[r²SCAN] Y2Pt2Sn (Cmmm): interband ε2 (0.5 eV) = 36, interband ε2 (0.75 eV) = 24, interband ε2 (1 eV) = 25, interband ε2 (1.25 eV) = 19, interband ε2 (1.5 eV) = 15, interband ε2 (2 eV) = 17
[r2SCAN with HSE06 band edges] RbBaScSi3O9 (P21/c), Rb_{Ba} center, in the growth that favours it most (remark: further charges may be stable): formation energy with Fermi level at valence band top (charge 0) = 0.78 eV, formation energy with Fermi level at valence band top (charge -1) = 2.31 eV
[r2SCAN+rVV10] Y4BiTe7 (P-4m2), (110) surface plane: work function = 4.24 eV
[r²SCAN] Y2GaSn (Amm2): electrons per atom (filled shells, Sn 5s) = 1.3, band centre from the Fermi level (filled shells, Sn 5s) = -7.67 eV, electrons per atom (filled shells, Sn 5p) = 3.0, band centre from the Fermi level (filled shells, Sn 5p) = -2.41 eV
[r²SCAN] SrCu7F12 (Im-3): magnetisation = 0.15 T, spin polarisation at Fermi level = -100 %
[a learned potential, harmonic, on a structure that the potential relaxed and DFT didn't] Be6Al (R-3): lowest optical phonon at Γ (negative if imaginary) by a learned potential = 208 cm⁻¹, highest phonon at Γ without the LO shift by a learned potential = 616 cm⁻¹, lowest phonon among the waves that double the cell (negative if imaginary) by a learned potential = -55 cm⁻¹, most imaginary phonon (negative, or 0 if there is none) by a learned potential = -95 cm⁻¹, top of the phonon spectrum by a learned potential = 641 cm⁻¹
[HSE06] a-Al0.5N0.5, Mg_{Al} center, mean over sites (remark: this method failed its lab check in oxides; a learned potential made the glass; the carrier often lies away from the defect): transition level above valence band (0/-1) = 0.88 eV, transition level below conduction band (0/-1) = 2.64 eV
[r²SCAN] Pd5Au (Cmmm): log moment slope with log volume = 3.90, hydrostatic bulk modulus = 176 GPa
[r²SCAN] Ti2NbGe (P4/mmm): width of hyperbolic range = 0.00 eV, mean interband ε2 from 800 to 2500 nm = 39
[HSE06] Ra2CdOsO6 (Fm-3m): computed band gap = 1.07 eV
[r2SCAN+rVV10] Pm-3m NdCd (100)/Fm-3m SnF3 (100) interface (remark: this method failed a lab check: work of separation): work of separation = 3.92 J/m²
[r²SCAN] RbZr2Sb3O12 (R-3c): magnetic moment = 0.00 μB/atom
[HISS] Ti2TaNbRu2Al10 (I4/mmm): computed band gap = 0.00 eV
[r2SCAN+U] FeCrO4F (C2/c): shear modulus = 34.0 GPa, Young's modulus = 81.0 GPa, Poisson ratio = 0.19, density = 3.43 g/cm³, hydrostatic bulk modulus = 29.1 GPa, universal anisotropy index = 3.4
[r²SCAN] PdAu8Zn2 (C2/m): mean interband ε2 from 800 to 2500 nm = 25
[r²SCAN] Mg2In6Sn (C2/m): absorption of a small sphere in water (400 to 700 nm) = 5.2 μm²/μm³, absorption of a small sphere in water (700 to 1350 nm) = 1.3 μm²/μm³
[r2SCAN+rVV10] BaLa5P6 (C2/m): wavelength (dip in reflectance) = 420 nm, reflectance (dip in reflectance) = 26 %
[r2SCAN+rVV10] ThPo2 (P-3m1): layer electron affinity = 4.04 eV, layer thickness between outermost nuclei = 3.72 Å, layer strain when freed = 0.3 %, layer spacing in the crystal = 7.04 Å, shortest contact between layers = 4.21 Å
[r²SCAN] BaHf6Ta2Sb4S24 (C2/m): formation energy = -1.28 eV/atom
[r2SCAN+U+rVV10] Tl2AgMoCl6 (R-3m): mean Bader basin volume (Tl) = 33.1 Å³, mean Bader basin volume (Ag) = 18.0 Å³, mean Bader basin volume (Mo) = 13.6 Å³, mean Bader basin volume (Cl) = 28.2 Å³
[r2SCAN + spin-orbit coupling] Li3ScBr4Cl2 (C2): valence spin splitting = 0.00 meV, valence spin splitting coefficient α = 0.05 eV Å, conduction spin splitting = 0.00 meV
[r²SCAN] Fe4Ni15As (P4/mmm): plasma frequency = 4.34 eV, rms Fermi velocity = 3.54 ×10⁵ m/s, resistivity times mean free path = 13.1 ×10⁻¹⁶ Ω m², lowest plasma frequency = 3.50 eV, highest plasma frequency = 4.71 eV, resistivity times mean free path along best axis = 11.0 ×10⁻¹⁶ Ω m²
[r2SCAN+rVV10] RhS4 (P21/c): mean Bader charge (Rh) = 0.57 e, mean Bader charge (S) = -0.14 e
[r2SCAN+rVV10] C12H9Cl4NO2 (P-1): energy above hull = 252 meV/atom, cohesive energy = 4.85 eV/atom, density = 1.78 g/cm³